Calculated properties

| formula | symmetry | system | method | remark | result |
|---|---|---|---|---|---|
| Mg2GaAl2 | P2/m | - | HSE06 | - | lowest optical phonon frequency at Γ (imaginary shown as negative) 78.71 cm-1 |
| Dy2TmN3 | P-3m1 | - | r2SCAN | - | effective mass of electrons 0.19 m_e |
| C14H14B2CuN2O8S4 | P-1 | - | r2SCAN+rVV10 | - | EFG tensor eigenvalue Vzz for N 1.83 ×10²¹ V/m²; EFG asymmetry parameter η at the N site 0.68; absolute value of the nuclear quadrupole coupling constant of nitrogen 0.905 MHz; position of the highest-frequency peak in the nitrogen NQR spectrum 0.832 MHz; EFG tensor eigenvalue Vzz for Cu -3.15 ×10²¹ V/m²; EFG asymmetry parameter η at the Cu site 0.61 |
| InAl6P7 | R3m | - | r2SCAN | - | lowest optical phonon frequency at Γ (imaginary shown as negative) 46.45 cm-1; average high-frequency dielectric constant 7.587; mean long-wavelength refractive index 2.755 |
| Ba2ZnIn4Al3 | P-4m2 | - | r2SCAN | - | unscreened plasma energy of the conduction electrons 3.89 eV; minimum principal-axis bare plasma energy ħω_p,min 2.30 eV; lowest volume plasmon energy Ep 11.08 eV; absorptance averaged over the solar spectrum in the opaque limit 40 %; luminous transmittance of a 10 nm thick film 16 %; bandwidth of hyperbolic dispersion 0.00 eV |
| Li2MgSnS4 | I-4 | - | r2SCAN | - | hole eff. mass (ab plane) 1.5 m_e; hole effective mass along [001] 1.4 m_e |
| MgNi2Al | P4/mmm | - | r2SCAN | - | ab-plane ρ × λ 7.943 10⁻¹⁶ Ω m²; ρλ along the c-axis 8.452 10⁻¹⁶ Ω m² |
| Rb2UCl4F2 | C2/m | - | r2SCAN+U shifted to the HSE06 gap | - | threshold energy for direct absorption of 1 per micrometer 5.29 eV; calculated offset of the absorption onset above the band gap 1.73 eV; threshold energy for direct absorption of 10 per micrometer 6.14 eV; linear absorption coefficient (direct transitions, 589 nm) 0.00 per μm; ideal solar cell efficiency for a 0.5 μm thick absorber with direct absorption only 0.0 % |
| P-6m2 TaN(10-11) on Cmc21 MoP2(111) | - | - | r2SCAN+rVV10 | - | ideal work of separation (W_sep) 4.07 J m-2; shortest interfacial contact distance 2.49 Å; CPD -0.653 eV |
| ZrTe2 (zirconium(IV) telluride) | R-3m | - | rVV10 | - | cell volume per atom 32.4 Å3/atom |
| La4In | I4/m | - | r2SCAN | - | DOS at EF 1.14 per eV per atom |
| Zr6IrZn3 | P21/m | - | r2SCAN | - | calculated energy gap including spin-orbit interaction 0.00 eV |
| AlCrS3 | Pnma | - | r2SCAN | without LO-TO splitting | highest-frequency Γ mode without LO–TO splitting 509 cm-1 |
| MnIr4Ge6 | I-42m | - | HSE06 | not the ground state | cell volume per atom 17.1 Å3/atom |
| CsCeTe2 | R-3m | - | r2SCAN+rVV10 | - | formation energy -1.68 eV/atom |
| P3221 SiO2(01-11) on C2/m MgV2O6(001) | - | - | r2SCAN+rVV10 with HSE06 band edges | - | valence band lineup (SiO2 measured from MgV2O6) -0.34 eV; conduction band lineup (SiO2 measured from MgV2O6) 3.54 eV |
| La4MnSe7(010) | Cm | La4MnSe7-terminated, with La4MnSe7 beneath | r2SCAN+rVV10 | - | specific surface energy 0.77 J m-2 |
| FeGeF6 | R-3 | - | r2SCAN | - | highest spin magnetic moment among all atomic sites 3.619 Bohr magnetons |
| C15H11N3O4S | P21 | - | r2SCAN+rVV10 | - | energy above hull (E_hull) 344 meV/atom; atomization energy per atom 5.11 eV/atom; crystal density 1.64 g/cm^3 |
| PrAsO4 (praseodymium orthoarsenate) | I41/a | - | r2SCAN | - | F_vib including zero-point energy at 50 K 71 meV/atom; F_vib including zero-point energy at 100 K 70 meV/atom; F_vib including zero-point energy at 200 K 61 meV/atom; F_vib including zero-point energy at 298 K 44 meV/atom; F_vib including zero-point energy at 600 K -41 meV/atom; F_vib including zero-point energy at 1000 K -208 meV/atom |
| BaSrAg2P2 | P-3m1 | - | r2SCAN + spin-orbit coupling | The undoped crystal's own electrons and holes change the coefficient by 10 μV/K or more up to 10¹⁹ per cm³ at 600 K and up to 10¹⁹ at 900 K, and the second set's often at heavier doping and lower temperature too. Those values hang on the gap, and on giving electrons and holes the same relaxation time. r2SCAN usually makes a gap too narrow. HSE06 gives these bands a gap of 0.72 eV | intrinsic a-axis conductivity per unit relaxation time (σa/τ) at T = 300 K 0.0033 ×10¹⁸ per Ω m s; intrinsic a-axis conductivity per unit relaxation time (σa/τ) at T = 600 K 0.38 ×10¹⁸ per Ω m s; intrinsic a-axis conductivity per unit relaxation time (σa/τ) at T = 900 K 2.2 ×10¹⁸ per Ω m s; relaxation-time-normalized electrical conductivity of the undoped crystal parallel to the c axis at 300 K 0.00048 ×10¹⁸ per Ω m s; relaxation-time-normalized electrical conductivity of the undoped crystal parallel to the c axis at 600 K 0.053 ×10¹⁸ per Ω m s; relaxation-time-normalized electrical conductivity of the undoped crystal parallel to the c axis at 900 K 0.29 ×10¹⁸ per Ω m s |
| LiAlSiS4 | Pc | - | time-dependent r2SCAN | - | energy loss at the strongest EEL peak by time-dependent density functional theory 19.2 eV |
| KLaI4 | P2/m | - | r2SCAN+rVV10 | - | calculated Eg^dir 2.90 eV; calculated energy gap including spin-orbit interaction 2.67 eV |
| CuAu-I ordered In0.5Ga0.5As | - | As-on-In antisite defect (As_{In}), in the growth that favours it most | r2SCAN+rVV10 with HSE06 band edges | further charges may be stable | formation energy (charge +2, Fermi level at VBM) 0.55 eV; formation energy (charge +1, Fermi level at VBM) 0.78 eV; formation energy (charge 0, Fermi level at VBM) 1.37 eV |
| In2O6BrCl | R3m | - | MACE-MPA-0 (machine-learned potential) | - | formation energy -0.38 eV/atom |
| K2SnHfSe4 | P2/m | +2.25% shear strain between [100] and [010] | r2SCAN | - | lowest optical phonon frequency at Γ (imaginary shown as negative) 51.57 cm-1 |
| Rh4NiCu | P3m1 | -0.8% uniaxial strain along [0001] | SCAN+rVV10 | - | total magnetic moment per atom 0.38 μ_B/atom |
| ErCo2Si2(001) | I4/mmm | terminated by half a plane of Er, with Si beneath | r2SCAN | - | specific surface energy 2.02 J m-2 |
| Sm3Sb5O12 | I-43m | - | r2SCAN | - | minimum Sb–O interatomic distance 1.96 Å; minimum Sm–O interatomic distance 2.30 Å |
| ordered In0.4Ga0.4Al0.2As | Imm2 | - | r2SCAN+D3(BJ) | - | formation energy -0.43 eV/atom |
| ordered Hf0.75Zr0.25S0.5Se1.5 | Pm | two-dimensional crystal, 1 layer | PET-MAD-S 1.6+D3(BJ) (machine-learned potential) | - | cleavage energy Ecl 0.33 J m-2 |
| TaV2Sb | Ama2 | - | r2SCAN | - | total magnetic moment per atom 0.00 μ_B/atom |